DFT results

At the r²SCAN level, La2Au3Al6 (space group P-62m, No. 189) shows a nearest neighbours (Au–Al) of 2.55 Å and a nearest neighbours (La–Au) of 3.30 Å. At the r²SCAN level, SrDySi4N7 (space group P63mc, No. 186) shows a nearest neighbours (Si–N) of 1.70 Å, a nearest neighbours (Dy–N) of 2.31 Å and a nearest neighbours (Sr–N) of 2.93 Å. According to r²SCAN, Ba8In3 (space group P-1, No. 2) has a nearest neighbours (Ba–In) of 3.56 Å. At the r²SCAN level, WAlGe (space group I4mm, No. 107) shows a nearest neighbours (W–Ge) of 2.66 Å and a nearest neighbours (Al–Ge) of 2.72 Å.